Calculated properties

According to r2SCAN, α-AuTi has a unit cell volume (Z = 2) of 67.32 Å³. According to r2SCAN, TiHf₂KN₄ [#166] has a cell volume (hexagonal axes, Z = 3) of 304.1 Å³. At the EAM (force field) level, TiCo [#221] shows a unit cell volume (2 atoms) of 28.36 Å³. At the PET-MAD-S 1.6 (machine-learned potential) level, InCuBe₂S₄ [#121] shows a volume of the unit cell (16 atoms) of 280.6 Å³. At the r2SCAN+rVV10 level, Nb₂Te₂Se [#12] shows a unit cell volume of 460.6 Å³, a number of formula units Z of 4 and a volume per atom of 23.03 Å³. According to PBEsol, PtNiBa₂Ge₆ [#38] has a unit-cell volume of 407.5 Å³ and a number of formula units Z of 2. At the PBEsol level, GeHf2N4 [Pm] shows a unit cell volume (Z = 2) of 205.4 Å³. According to PBEsol, SnHfCdZnO₆ [#146] has a conventional cell volume (hexagonal axes, 30 atoms) of 359.6 Å³ and a volume per atom of 11.99 Å³.